Calculated properties

According to r²SCAN shifted to the HSE06 gap, LiUNbO6 (P21/c) has a long-wavelength refractive index of 2.04, an electronic part of the relative permittivity (ε_el) of 4.16, an index of refraction n for 589 nm light of 2.10, an optical birefringence (λ → ∞) of 0.043, a Δn(589 nm) of 0.013 and an Abbe coefficient of 23.
According to r²SCAN+U shifted to the HSE06 gap, V2CrNaO7 (C2) has a long-wavelength refractive index of 2.11, an electronic part of the relative permittivity (ε_el) of 4.44, an index of refraction n for 589 nm light of 2.19, an optical birefringence (λ → ∞) of 0.095, a Δn(589 nm) of 0.098 and an Abbe coefficient of 18.
According to r²SCAN shifted to the HSE06 gap, SrBiO5As (P-1) has a long-wavelength refractive index of 1.91, an electronic part of the relative permittivity (ε_el) of 3.63, an index of refraction n for 589 nm light of 1.95, an optical birefringence (λ → ∞) of 0.041, a Δn(589 nm) of 0.047 and an Abbe coefficient of 31.
According to r²SCAN shifted to the HSE06 gap, BaZnV2O7 (P21/c) has a long-wavelength refractive index of 2.00, an electronic part of the relative permittivity (ε_el) of 3.98, an index of refraction n for 589 nm light of 2.05, an optical birefringence (λ → ∞) of 0.092, a Δn(589 nm) of 0.107 and an Abbe coefficient of 27.
According to r²SCAN+U shifted to the HSE06 gap, MnNaBrF2 (P21/m) has a long-wavelength refractive index of 1.64, an electronic part of the relative permittivity (ε_el) of 2.70, an index of refraction n for 589 nm light of 1.67, an optical birefringence (λ → ∞) of 0.046, a Δn(589 nm) of 0.049 and an Abbe coefficient of 37.
At the r²SCAN+rVV10 shifted to the HSE06 gap level, CrGaTe3 (Pnma) shows a long-wavelength refractive index of 3.31, an electronic part of the relative permittivity (ε_el) of 11.0, an index of refraction n for 589 nm light of 3.72, an optical birefringence (λ → ∞) of 0.113, a Δn(589 nm) of 0.204 and a direct-transition absorption onset at α = 1 × 10⁴ cm⁻¹ of 1.06 eV.
According to r²SCAN shifted to the HSE06 gap, Ga2O3 (P63/mmc) has a long-wavelength refractive index of 1.91, an electronic part of the relative permittivity (ε_el) of 3.63, an index of refraction n for 589 nm light of 1.94, an optical birefringence (λ → ∞) of 0.049, a Δn(589 nm) of 0.044 and an Abbe coefficient of 39. In the lab, Ga2O3 (C2/m) shows an electronic permittivity of 3.7 (square of refractive index). In the lab, Ga2O3 (β, C2/m) shows a refractive index of 1.89.
According to r²SCAN+U shifted to the HSE06 gap, La4Co3RuO12 (P-1) has a long-wavelength refractive index of 2.48, an electronic part of the relative permittivity (ε_el) of 6.15, an index of refraction n for 589 nm light of 2.65, an optical birefringence (λ → ∞) of 0.046, a Δn(589 nm) of 0.429 and a direct-transition absorption onset at α = 1 × 10⁴ cm⁻¹ of 1.81 eV.
According to r²SCAN shifted to the HSE06 gap + spin-orbit coupling, ZnTl2Br4 (P21/m) has a long-wavelength refractive index of 2.10, an electronic part of the relative permittivity (ε_el) of 4.41, an index of refraction n for 589 nm light of 2.19, an optical birefringence (λ → ∞) of 0.102, a Δn(589 nm) of 0.121 and an Abbe coefficient of 17.
According to r²SCAN shifted to the HSE06 gap + spin-orbit coupling, AgNpO4 (P21/c) has a long-wavelength refractive index of 2.55, an electronic part of the relative permittivity (ε_el) of 6.51, an index of refraction n for 589 nm light of 2.92, an optical birefringence (λ → ∞) of 0.556, a Δn(589 nm) of 1.062 and a direct-transition absorption onset at α = 1 × 10⁴ cm⁻¹ of 1.91 eV.
According to r²SCAN shifted to the HSE06 gap, Li2Sr2Nb4O13 (I4/mmm) has a long-wavelength refractive index of 2.16, an electronic part of the relative permittivity (ε_el) of 4.65, an index of refraction n for 589 nm light of 2.23, an optical birefringence (λ → ∞) of 0.008, a Δn(589 nm) of 0.000 and an Abbe coefficient of 20.
At the r²SCAN+rVV10 shifted to the HSE06 gap level, Cs2NaAsS4 (C2/m) shows a long-wavelength refractive index of 1.96, an electronic part of the relative permittivity (ε_el) of 3.86, an index of refraction n for 589 nm light of 2.04, an optical birefringence (λ → ∞) of 0.027, a Δn(589 nm) of 0.047 and an Abbe coefficient of 17.
According to r²SCAN+U shifted to the HSE06 gap, Ta2NiBa3O9 (P-3m1) has a long-wavelength refractive index of 2.08, an electronic part of the relative permittivity (ε_el) of 4.35, an index of refraction n for 589 nm light of 2.13, an optical birefringence (λ → ∞) of 0.014, a Δn(589 nm) of 0.015 and an Abbe coefficient of 35.
According to r²SCAN shifted to the HSE06 gap, Mn2OsC6N6 (P-31m) has a long-wavelength refractive index of 2.02, an electronic part of the relative permittivity (ε_el) of 4.10, an index of refraction n for 589 nm light of 2.09, an optical birefringence (λ → ∞) of 0.231, a Δn(589 nm) of 0.261 and an Abbe coefficient of 22.
According to r²SCAN+rVV10 shifted to the HSE06 gap, UPbNa2Se4 (P2/m) has a long-wavelength refractive index of 2.52, an electronic part of the relative permittivity (ε_el) of 6.37, an index of refraction n for 589 nm light of 2.76, an optical birefringence (λ → ∞) of 0.237, a Δn(589 nm) of 0.402 and a direct-transition absorption onset at α = 1 × 10⁴ cm⁻¹ of 2.30 eV.
According to r²SCAN shifted to the HSE06 gap, HgLiAs (Fddd) has a long-wavelength refractive index of 3.05, an electronic part of the relative permittivity (ε_el) of 9.28, an index of refraction n for 589 nm light of 3.76, an optical birefringence (λ → ∞) of 0.206, a Δn(589 nm) of 0.172 and a direct-transition absorption onset at α = 1 × 10⁴ cm⁻¹ of 1.82 eV.
At the r²SCAN+rVV10 shifted to the HSE06 gap level, C7H4AgNO2S2 (P21/c) shows a long-wavelength refractive index of 2.02, an electronic part of the relative permittivity (ε_el) of 4.07, an index of refraction n for 589 nm light of 2.15, an optical birefringence (λ → ∞) of 0.402, a Δn(589 nm) of 0.521 and a direct-transition absorption onset at α = 1 × 10⁴ cm⁻¹ of 2.62 eV.
According to r²SCAN shifted to the HSE06 gap, Cr4GaCoS8 (F-43m) has a long-wavelength refractive index of 3.39, an electronic part of the relative permittivity (ε_el) of 11.5, an index of refraction n for 589 nm light of 2.99, a direct-transition absorption onset at α = 1 × 10⁴ cm⁻¹ of 0.80 eV, a calculated absorption onset relative to the band gap of 0.00 eV and a direct-transition absorption onset at α = 10 × 10⁴ cm⁻¹ of 1.51 eV.
According to r²SCAN+rVV10 shifted to the HSE06 gap, Bi4Au3La3 (I-43d) has a long-wavelength refractive index of 5.08, an electronic part of the relative permittivity (ε_el) of 25.8, an index of refraction n for 589 nm light of 4.48, a direct-transition absorption onset at α = 1 × 10⁴ cm⁻¹ of 1.07 eV, a calculated absorption onset relative to the band gap of 0.30 eV and a direct-transition absorption onset at α = 10 × 10⁴ cm⁻¹ of 1.16 eV.
At the r²SCAN shifted to the HSE06 gap level, Ta2Ca4O9 (P21/c) shows a long-wavelength refractive index of 1.96, an electronic part of the relative permittivity (ε_el) of 3.85, an index of refraction n for 589 nm light of 2.00, an optical birefringence (λ → ∞) of 0.032, a Δn(589 nm) of 0.035 and an Abbe coefficient of 38.
According to r²SCAN+U shifted to the HSE06 gap, MgV2O5B (Pbam) has a long-wavelength refractive index of 2.33, an electronic part of the relative permittivity (ε_el) of 5.44, an index of refraction n for 589 nm light of 3.03, an optical birefringence (λ → ∞) of 0.703, a Δn(589 nm) of 1.590 and a direct-transition absorption onset at α = 1 × 10⁴ cm⁻¹ of 1.30 eV.
According to r²SCAN shifted to the HSE06 gap, Ga5P3Se2S (Pmm2) has a long-wavelength refractive index of 2.74, an electronic part of the relative permittivity (ε_el) of 7.51, an index of refraction n for 589 nm light of 2.96, an optical birefringence (λ → ∞) of 0.014, a Δn(589 nm) of 0.008 and a direct-transition absorption onset at α = 1 × 10⁴ cm⁻¹ of 2.79 eV.
According to r²SCAN+rVV10 shifted to the HSE06 gap, Cs4Zr3Se14 (C2/c) has a long-wavelength refractive index of 2.50, an electronic part of the relative permittivity (ε_el) of 6.23, an index of refraction n for 589 nm light of 2.82, an optical birefringence (λ → ∞) of 0.246, a Δn(589 nm) of 0.475 and a direct-transition absorption onset at α = 1 × 10⁴ cm⁻¹ of 2.30 eV.
According to r²SCAN shifted to the HSE06 gap + spin-orbit coupling, La2PbBr2 (R-3m) has a long-wavelength refractive index of 3.55, an electronic part of the relative permittivity (ε_el) of 12.6, an index of refraction n for 589 nm light of 2.57, an optical birefringence (λ → ∞) of 0.905, a Δn(589 nm) of 0.906 and a direct-transition absorption onset at α = 1 × 10⁴ cm⁻¹ of 0.72 eV.